compound	symmetry	functional	result
ZrPd$_{2}$Cu	Pmmn, orthorhombic	r²SCAN+rVV10	cell volume V (Z = 2) 122.9 Å³
V$_{2}$RhPt	P4/mmm, tetragonal	DFT (r2SCAN)	cell volume V 54.82 Å³; number of atoms in the cell 4; volume per atom 13.70 Å³
CoPt$_{3}$Sn$_{2}$Se$_{12}$	P2/m, monoclinic	r²SCAN+rVV10	cell volume V (18 atoms) 397.6 Å³
VWC$_{2}$	P3m1, trigonal	DFT (r2SCAN)	cell volume V 116.3 Å³; number of atoms in the cell 12; volume per atom 9.690 Å³
KAg$_{2}$TaS$_{4}$	I-42m, tetragonal	DFT (r2SCAN)	cell volume V (Z = 2) 401.4 Å³
Ga$_{2}$Se$_{3}$	I4$_{1}$md, tetragonal	DFT (r2SCAN)	cell volume V 562.3 Å³; number of atoms in the cell 20
Ag$_{2}$ZnSnTe$_{3}$Se	Cm, monoclinic	r²SCAN+rVV10	cell volume V 481.3 Å³; number of atoms in the cell 16; volume per atom 30.08 Å³
SnSiO$_{4}$	Fmmm, orthorhombic	MACE-MPA-0 (machine-learned potential)	cell volume V 1118 Å³; number of formula units Z 8
SiC	P63/mmc	DFT-PBEsol	cell volume V (4 atoms) 33.33 Å³
CdSiN$_{2}$	R-3m, rhombohedral	DFT-PBEsol	cell volume V (hexagonal axes, 12 atoms) 181.7 Å³
Li2Ni2Al3	I4/mmm	DFT (r2SCAN)	cell volume V (14 atoms) 189.7 Å³
RhCu$_{4}$Zn$_{5}$	P4/mmm, tetragonal	PET-MAD-S 1.6 (machine-learned potential)	cell volume V (Z = 1) 126.5 Å³
CuHfNS	R-3m, rhombohedral	DFT (r2SCAN)	cell volume V (hexagonal axes) 336.2 Å³; number of atoms in the cell 24; volume per atom 14.01 Å³
Sr$_{2}$SCl$_{2}$	Ibam, orthorhombic	DFT-PBE	cell volume V (Z = 4) 678.9 Å³
Bi$_{4}$As$_{2}$Se$_{3}$	P-3m1, trigonal	r²SCAN+D4	cell volume V 253.4 Å³; number of formula units Z 1
CaZn$_{3}$Ga	I4mm, tetragonal	DFT (r2SCAN)	cell volume V (Z = 2) 186.6 Å³
W2Mo	Cmcm	CHGNet 0.3.0 (machine-learned potential)	cell volume V 193.3 Å³; number of atoms in the cell 12
Zn$_{3}$InBi$_{3}$	P3, trigonal	r²SCAN+rVV10	cell volume V (Z = 11) 2044 Å³
CsLiTa$_{2}$O$_{6}$	Amm2, orthorhombic	DFT-PBE	cell volume V 273.6 Å³; number of atoms in the cell 20
LiZrPdTl	P-43m, cubic	DFT-PBEsol	cell volume V (Z = 4) 279.4 Å³
InAl$_{3}$N$_{2}$As$_{2}$	R3m, rhombohedral	DFT-PBEsol	cell volume V (hexagonal axes, 24 atoms) 417.5 Å³
Ni$_{2}$In	Fd-3m, cubic	DFT (r2SCAN)	cell volume V (24 atoms) 325.5 Å³
Mg3CdF8	Cmmm	SevenNet-0 (machine-learned potential)	cell volume V 298.4 Å³; number of formula units Z 2
Zn$_{3}$Sn	R-3m, rhombohedral	DFT (r2SCAN)	cell volume V (hexagonal axes) 220.4 Å³; number of atoms in the cell 12